Simulation summary

HSE06 gives Pb7CdTe8 (Pmmm) a volume of the unit cell of 540.5 Å³, a number of atoms in the cell of 16 and a volume per atom of 33.78 Å³.

r²SCAN+rVV10 gives SrCuNiF6 (C2) a volume of the unit cell of 247.5 Å³ and a number of formula units Z of 2.

r2SCAN gives Zr3NbBe2B6 (P6/mmm) a volume of the unit cell (Z = 1) of 127.1 Å³ and a volume per atom of 10.59 Å³.

HSE12s predicts that LiRbKAs (F-43m) has a volume of the unit cell (16 atoms) of 519.8 Å³.

r2SCAN gives BaCoF4 (Cmc21) a volume of the unit cell of 355.8 Å³ and a number of formula units Z of 4.

r2SCAN gives CaLu2C6 (C2/m) a volume of the unit cell (Z = 2) of 241.9 Å³ and a volume per atom of 13.44 Å³.

r²SCAN+U gives Li2NiPdF6 (I4/mmm) a volume of the unit cell (Z = 2) of 279.0 Å³.

HSE06 gives Ag3AlGa2S6 (P31m) a volume of the unit cell of 225.5 Å³ and a number of atoms in the cell of 12.

SOGGA predicts that Sn4Ge7Si (P3m1) has a volume of the unit cell (12 atoms) of 310.6 Å³ and a volume per atom of 25.88 Å³.

r2SCAN predicts that ZrCoGeH (P4/nmm) has a volume of the unit cell of 96.00 Å³ and a number of atoms in the cell of 8.

PBEsol gives RbVN2 (I-42d) a volume of the unit cell of 269.1 Å³ and a number of atoms in the cell of 16.

PBEsol predicts that elpasolite caesium lithium yttrium chloride has a volume of the unit cell (Z = 4) of 1111 Å³.

PET-OMAD-S+D3(BJ) (machine-learned potential) gives InGaPSb (Pmm2) a volume of the unit cell of 103.7 Å³ and a number of atoms in the cell of 4.

r2SCAN gives NbNi2 (Immm) a volume of the unit cell of 76.86 Å³, a number of atoms in the cell of 6 and a volume per atom of 12.81 Å³.

r²SCAN+rVV10 gives Se5S (P2/c) a volume of the unit cell (Z = 2) of 330.5 Å³.

PBEsol predicts that ordered AlP0.4Sb0.6 (R3m) has a volume of the unit cell (hexagonal axes, 30 atoms) of 763.8 Å³.